1. Ni$_8$Co$_3$ in C2/m, No. 12: r2SCAN 46 component of the elastic stiffness tensor in Voigt notation -11.5 GPa
2. Ta$_6$ScC$_3$S$_6$ in C2/m, No. 12: r2SCAN 46 component of the elastic stiffness tensor in Voigt notation -2.5 GPa
3. Cr$_2$MnSe$_3$S in Cm, No. 8: r2SCAN 46 component of the elastic stiffness tensor in Voigt notation -9.2 GPa
4. Rh$_2$MgCa$_8$ in C2/m, No. 12: r2SCAN (remark: elastically unstable) 46 component of the elastic stiffness tensor in Voigt notation -0.1 GPa
5. ZnCdGe$_2$As$_4$ in I$\bar{4}$, No. 82: r2SCAN 11 component of the elastic stiffness tensor in Voigt notation 99.7 GPa, 12 component of the elastic stiffness tensor in Voigt notation 47.5 GPa, 13 component of the elastic stiffness tensor in Voigt notation 49.4 GPa, 33 component of the elastic stiffness tensor in Voigt notation 94.8 GPa, 44 component of the elastic stiffness tensor in Voigt notation 48.5 GPa, 66 component of the elastic stiffness tensor in Voigt notation 46.6 GPa
6. Ba2AlSn3 in Cm: r2SCAN 46 component of the elastic stiffness tensor in Voigt notation 2.4 GPa
7. ZnGa2SiAs4 in I-42m: r2SCAN 11 component of the elastic stiffness tensor in Voigt notation 120 GPa, 12 component of the elastic stiffness tensor in Voigt notation 50.8 GPa, 13 component of the elastic stiffness tensor in Voigt notation 53.0 GPa, 33 component of the elastic stiffness tensor in Voigt notation 118 GPa, 44 component of the elastic stiffness tensor in Voigt notation 61.9 GPa, 66 component of the elastic stiffness tensor in Voigt notation 60.3 GPa
8. Ga$_2$Nb$_2$Ti in P4/mbm, No. 127: r2SCAN 11 component of the elastic stiffness tensor in Voigt notation 290 GPa, 12 component of the elastic stiffness tensor in Voigt notation 83.6 GPa, 13 component of the elastic stiffness tensor in Voigt notation 116 GPa, 33 component of the elastic stiffness tensor in Voigt notation 255 GPa, 44 component of the elastic stiffness tensor in Voigt notation 136 GPa, 66 component of the elastic stiffness tensor in Voigt notation 99.0 GPa
9. Au$_4$CaBa$_8$ in C2/m, No. 12: r2SCAN 44 component of the elastic stiffness tensor in Voigt notation 7.6 GPa, 55 component of the elastic stiffness tensor in Voigt notation 6.7 GPa, 66 component of the elastic stiffness tensor in Voigt notation 5.5 GPa, 15 component of the elastic stiffness tensor in Voigt notation 0.4 GPa, 25 component of the elastic stiffness tensor in Voigt notation 2.7 GPa, 35 component of the elastic stiffness tensor in Voigt notation -1.3 GPa
10. ordered Ba$_{0.25}$Sr$_{0.75}$O in Cmmm, No. 65: r2SCAN 11 component of the elastic stiffness tensor in Voigt notation 157 GPa, 12 component of the elastic stiffness tensor in Voigt notation 49.3 GPa, 13 component of the elastic stiffness tensor in Voigt notation 59.0 GPa, 22 component of the elastic stiffness tensor in Voigt notation 166 GPa, 23 component of the elastic stiffness tensor in Voigt notation 48.8 GPa, 33 component of the elastic stiffness tensor in Voigt notation 155 GPa
11. AlNi$_3$Ta$_2$ in P6$_3$/mmc, No. 194: r2SCAN 11 component of the elastic stiffness tensor in Voigt notation 347 GPa, 12 component of the elastic stiffness tensor in Voigt notation 124 GPa, 13 component of the elastic stiffness tensor in Voigt notation 150 GPa, 33 component of the elastic stiffness tensor in Voigt notation 370 GPa, 44 component of the elastic stiffness tensor in Voigt notation 92.8 GPa
12. VSiO$_3$ in C2/c, No. 15: r2SCAN+U 46 component of the elastic stiffness tensor in Voigt notation -3.8 GPa